Calculated properties

scheelite-type gadolinium vanadate by HSEsol => volume of the unit cell (24 atoms) 284.4 Å³, volume per atom 11.85 Å³
monoclinic La3Ga4Sn2 (space group C2/m) by PBEsol => volume of the unit cell 447.1 Å³, number of formula units Z 2, volume per atom 24.84 Å³
Ag3AsSe3 (space group R3c) by PBEsol => volume of the unit cell (hexagonal axes, Z = 6) 933.9 Å³
Mg6SeSTe4 (space group Cm) by rMS-RPBEl => volume of the unit cell (Z = 2) 754.0 Å³
orthorhombic ReRh2 (space group Cmcm) by BEEF-vdW => volume of the unit cell 171.5 Å³, number of atoms in the cell 12, volume per atom 14.29 Å³
alpha-lanthanum(III) sulfide by r²SCAN+D4 => volume of the unit cell 500.4 Å³, number of atoms in the cell 20
monoclinic La2FeMoO6 (space group P21/c) by HSE06 => volume of the unit cell 254.8 Å³, number of atoms in the cell 20
tetragonal CrSeF (space group I4/m) by PBE => volume of the unit cell 430.3 Å³, number of atoms in the cell 24
monoclinic Ga2AlAsTe3 (space group Cc) by r²SCAN+rVV10 => volume of the unit cell 799.1 Å³, number of atoms in the cell 28
iridium by PBEsol => volume of the unit cell (4 atoms) 56.18 Å³
trigonal ZrWTi2N4 (space group P-3m1) by PBEsol => volume of the unit cell 82.29 Å³, number of atoms in the cell 8
cubic HfCu4Au (space group F-43m) by r²SCAN+rVV10 => volume of the unit cell (Z = 4) 323.4 Å³
γ-MoNi3 by HSEsol => volume of the unit cell 89.05 Å³, number of atoms in the cell 8, volume per atom 11.13 Å³
orthorhombic rubidium molybdenyl iodate (space group Pna21) by r2SCAN => volume of the unit cell 589.7 Å³, number of atoms in the cell 36
Ni7Pt2 (space group P-62m) by MACE-MPA-0 (machine-learned potential) => volume of the unit cell 110.8 Å³, number of formula units Z 1
rhombohedral Hg2PtF6 (space group R-3) by r²SCAN+rVV10 => volume of the unit cell (hexagonal axes) 414.7 Å³, number of formula units Z 3
monoclinic TaNb3As2N2 (space group Cm) by PBE => volume of the unit cell (16 atoms) 227.3 Å³
monoclinic Ge3Si3N8 (space group Pm) by PBE => volume of the unit cell 162.6 Å³, number of formula units Z 1, volume per atom 11.61 Å³
trigonal InSiAsO6 (space group P312) by r²SCAN+rVV10 => volume of the unit cell 88.92 Å³, number of formula units Z 1
rutile-type zirconium oxide (space group P42/mnm) by MACE-MPA-0 (machine-learned potential) => volume of the unit cell 79.98 Å³, number of atoms in the cell 6
triclinic Hg3In2Se5I2 (space group P1) by r²SCAN+rVV10 => volume of the unit cell 374.2 Å³, number of formula units Z 1, volume per atom 31.18 Å³
rhombohedral InGaAl2Se6 (space group R3) by MACE-MPA-0 (machine-learned potential) => volume of the unit cell (hexagonal axes, 30 atoms) 673.9 Å³
MgCd2ZnTe4 (space group I-4) by rev-vdW-DF2 => volume of the unit cell (16 atoms) 533.9 Å³
Cs4CaP (space group P4/nmm) by r2SCAN => volume of the unit cell 850.2 Å³, number of formula units Z 2